* orthorhombic NbW2C2N (Amm2, #38): PET-OMat-S (machine-learned potential) softest optical mode frequency at q = 0 (negative if unstable) 194.5 cm-1
* monoclinic MgV6O15 (Cm, #8): r2SCAN closest V–O contact distance 1.56 Å, closest Mg–O contact distance 1.99 Å
* hexagonal Mg (10-11)/tetragonal Tb2O2Te (102) stack: r2SCAN+rVV10 (remark: this method failed a lab check: work of separation) work of separation per unit area 0.81 J m-2
* tetragonal CaRhSn (P4/nmm, #129): r2SCAN plasma frequency 3.59 eV, root-mean-square Fermi velocity 4.48 ×10⁵ m/s, figure of merit ρ0λ 17.9 ×10⁻¹⁶ Ω m², smallest principal plasma frequency 3.25 eV, maximum plasma energy ħω_p 3.76 eV, resistivity scaling figure of merit ρλ for the best axis 16.1 ×10⁻¹⁶ Ω m²
* monoclinic K2Hf4Mo3Si3O24 (C2, #5): r2SCAN (remark: without LO-TO splitting) ω_max(Γ) 1061 cm-1
* tetragonal SrMnAsF(102) (P4/nmm, #129), top layer MnF, then As: r2SCAN displacement of surface manganese atoms away from the middle of the slab -0.17 Å, displacement of surface fluorine atoms away from the middle of the slab -0.04 Å
* orthorhombic Sn3Bi2 (Immm, #71): r2SCAN+rVV10 ε2 at 3 eV excluding the intraband (Drude) term 11, ε2 at 5 eV excluding the intraband (Drude) term 2.8
* Hf2Si, (100) film, about 10 Å thick: vdW-DF3-opt2 theoretical energy gap 0.00 eV
* orthorhombic lanthanum silver oxysulfide (Pcca, #54): r2SCAN size of the S NMR quadrupolar coupling CQ 9.94 MHz, highest S NQR frequency 5.66 MHz
* hexagonal Pb2I3Br (P63mc, #186): r2SCAN+rVV10 average atomic basin volume of lead from Bader analysis 26.4 Å3, average atomic basin volume of iodine from Bader analysis 49.2 Å3, average atomic basin volume of bromine from Bader analysis 39.9 Å3
* hexagonal Sc6NiTe2(21-30) (P-62m, #189): r2SCAN+rVV10 surface energy σ 1.15 J m-2
* Co9Si4B2 (I-42m): r2SCAN mean Bader charge on cobalt atoms -0.16 e, mean Bader charge on silicon atoms 0.51 e, mean Bader charge on boron atoms -0.29 e
* monoclinic Al3GaBP5 (Cm, #8), uniaxially strained by +2% along [001], zero transverse strain: r2SCAN+rVV10 theoretical minimum direct energy gap 1.384 eV
* α-gallium mononitride, substitutional Li impurity at the Ga site paired with a substitutional In impurity at the Ga site: r2SCAN (+/0) CTL above the VBM -0.15 eV, (0/-) CTL above the VBM 0.27 eV, (-/2-) CTL above the VBM 0.76 eV
* trigonal La2Ni4InAl (P-3m1, #164): r2SCAN reflectance (λ = 450 nm) 46 %, reflectance (λ = 550 nm) 53 %, reflectance (λ = 633 nm) 58 %, reflectance (λ = 650 nm) 57 %
* orthorhombic Cu7Ag(001) (Pmmm, #47), top layer a half layer of Ag, then Cu: r2SCAN displacement of surface silver atoms away from the middle of the slab -0.14 Å